DFT results

* orthorhombic Ti3GeO8 (C222, no. 21): DFT-HSE06 magnetic moment per formula unit 0.00 μB
* orthorhombic Cs2BaCl4 (Pnma, no. 62): r2SCAN+rVV10 magnetic moment per formula unit 0.00 μB
* tetragonal BaMgSiH (P4/nmm, no. 129): r2SCAN+rVV10 magnetic moment per formula unit 0.00 μB
* cubic Ta3Be2GaC (F-43m, no. 216): DFT-r2SCAN magnetic moment per formula unit 0.00 μB
* MAX-phase Mo2GaC: DFT-r2SCAN magnetic moment per formula unit 0.00 μB
* tetragonal SrTiGe (P4/nmm, no. 129): AM05 (remark: doubtful) magnetic moment per formula unit 0.00 μB
* tetragonal FeNiSi2 (P4/mmm, no. 123): DFT (LDA) magnetic moment per formula unit 0.40 μB
* triclinic BiZn2VO6 (P-1, no. 2): DFT-r2SCAN magnetic moment per formula unit 0.00 μB
* hexagonal K2LaAuTe3 (P63/mmc, no. 194): DFT-PBE magnetic moment per formula unit 0.00 μB
* cubic MoSi (Pm-3m, no. 221): DFT-PBEsol magnetic moment per formula unit 0.00 μB
* tetragonal Mn2AlSi (P4/mmm, no. 123): DFT-r2SCAN (remark: doubtful: the cells may be in different spin or electronic states, so their differences needn't come from the stated change; another spin order may be lower) magnetic moment per formula unit 2.71 μB
* Gd3O3N (I4132): DFT-r2SCAN magnetic moment per formula unit 0.00 μB